DFT results

Task: estimate the DFT-r2SCAN result for L10 CoPt.
Answer: conventional cell volume 26.73 Å³, number of formula units Z 1 and volume per atom 13.37 Å³

Q: What does MACE-MPA-0 (machine-learned potential) give for Ta4AuGa (I422)?
A: The conventional cell volume is 210.7 Å³ and the number of formula units Z is 2.

Q: What does r²SCAN+rVV10 give for Li4IBrCl2 (Pmn21)?
A: The conventional cell volume is 381.9 Å³ and the number of atoms in the cell is 16.

Q: What does DFT-PBEsol give for ZrRh2Cu (I4/mmm)?
A: The conventional cell volume is 118.7 Å³ and the number of formula units Z is 2.